[r²SCAN+rVV10] GaSiAsO5 (C2/c): total magnetic moment per atom = 0.00 μB/atom
[r²SCAN+rVV10] SnTe2S6 (C2/m): d_NN(Sn–S) = 2.51 Å, d_NN(Te–S) = 2.56 Å
[r²SCAN+rVV10] AuNb2Te4 (P3m1): Re ε_r at 633 nm wavelength = 18, optical dielectric constant (imaginary part, 633 nm) = 12
[PET-MAD-S 1.6 (machine-learned potential)] TiHfCAs (P63mc): lowest optical phonon frequency at Γ (imaginary shown as negative) = 87.03 cm⁻¹
[r²SCAN] Sc4TaCo5 (P4/mmm): electronic DOS at the Fermi energy = 0.40 per eV per atom
[r²SCAN] Y2Pd9Sn (P4/mmm): DOS at the Fermi level (SOC included) = 0.34 per eV per atom
[HSE06+D3(BJ)] BiSbSeTe2 (P2/m): theoretical E_g = 0.20 eV
[r²SCAN+rVV10] Ba2ZnCoO2Te2 (P3m1): magnitude of the spin contribution to the cobalt magnetic moment in the presence of SOC = 2.12 μ_B
[N12] Nb2IrZn (P4/mmm): ab-plane ρ × λ = 6.213 10⁻¹⁶ Ω m², product of resistivity and electron mean free path along the c direction = 15.78 10⁻¹⁶ Ω m²
[r²SCAN] BaMgZnS3 (Cmcm), absolute temperature 300 K: lattice component of thermal conductivity (κ_l) = 1.9 W/m-K, isotopically pure lattice thermal conductivity = 1.9 W/m-K, lattice thermal conductivity κ_L for 100 nm grains = 1.5 W/m-K, lattice contribution to the thermal diffusivity = 1.1 mm²/s, heat capacity at constant volume (C_v) = 1.72 MJ/(m³ K), anharmonic linewidth/frequency (heat-capacity-weighted, %) = 3.8
[HSE06] BaAg2SnSe4(010) surface (I222), 2 Se termination above BaAg2Sn, from the bulk band edges: surface electron affinity χ = 4.19 eV
[r²SCAN+rVV10] Ba3ScBi3 (P2_1/c): energy separation ΔE to the next valence band = 0.00 eV